UB4O8 (space group C2/c)
functional: r2SCAN+U
ΔE_f: -2.89 eV/atom

ZnRh2Ru (space group P4/mmm)
functional: MACE-MPA-0 (machine-learned potential)
ΔE_f: -0.14 eV/atom

VGaO3 (space group R3c)
functional: r2SCAN+U
ΔE_f: -2.31 eV/atom

RbTlZnI4 (space group P21/m)
functional: r2SCAN+rVV10
ΔE_f: -1.00 eV/atom